First-principles data

Formula; Symmetry; Method; Result
MnPt8; I4/mmm; DFT-PBEsol; "unit cell volume 266.1 Å³; number of formula units Z 2"
Pt3Si4; C2/m; DFT-r2SCAN; "cell volume 223.7 Å³; number of formula units Z 2"